Calculated properties

* AuIrSe<sub>2</sub> (R-3m): DFT-r2SCAN unit-cell volume (hexagonal axes, 12 atoms) 266.9 Å³
* CdZn3SiO6 (R3m): r2SCAN+D3(BJ) unit-cell volume (hexagonal axes, 33 atoms) 369.4 Å³, volume per atom 11.19 Å³
* O<sub>5</sub>RhSr<sub>2</sub> (Pna2<sub>1</sub>): DFT-r2SCAN unit-cell volume 427.8 Å³, number of atoms in the cell 32
* C<sub>6</sub>Mn<sub>21</sub>Sc<sub>2</sub> (Fm-3m): DFT-PBE unit-cell volume (Z = 4) 1177 Å³
* AlGaO3 (Cm): SevenNet-0 (machine-learned potential) unit-cell volume (Z = 4) 284.1 Å³
* Ca4Al6O13 (I-43m): DFT-r2SCAN unit-cell volume (Z = 2) 679.9 Å³
* Cd<sub>4</sub>SSe<sub>2</sub>Te (C2/m): DFT-PBEsol unit-cell volume 365.5 Å³, number of formula units Z 2
* cubic Laves phase Rh<sub>2</sub>Sr: DFT-PBEsol unit-cell volume (Z = 8) 442.9 Å³
* SrAg2GeS3Se (P2): PET-MAD-S 1.6 (machine-learned potential) unit-cell volume 374.7 Å³, number of formula units Z 2, volume per atom 23.42 Å³
* PtNi3O6 (R3): MACE-MPA-0 (machine-learned potential) unit-cell volume (hexagonal axes) 308.4 Å³, number of formula units Z 3, volume per atom 10.28 Å³
* Ag<sub>3</sub>CuF<sub>8</sub>Na<sub>3</sub> (C2/m): r2SCAN+U unit-cell volume (30 atoms) 420.6 Å³
* B<sub>8</sub>MnMo (P2/m): DFT-PBEsol unit-cell volume 77.84 Å³, number of atoms in the cell 10